DFT results

r2SCAN+rVV10 predicts that AgBi2F12 in P-1 has an electrons per atom (filled shells, Ag 4d) of 9.2, a band centre from the valence band top (filled shells, Ag 4d) of -2.12 eV, an electrons per atom (filled shells, Bi 6s) of 0.9, a band centre from the valence band top (filled shells, Bi 6s) of -8.84 eV, an electrons per atom (filled shells, Bi 6p) of 0.8 and a band centre from the valence band top (filled shells, Bi 6p) of -4.23 eV.
hybrid DFT (HSE06) gives tetragonal YMnO<sub>4</sub> in I4<sub>1</sub>/amd, No. 141 a calculated least direct gap of 3.27 eV.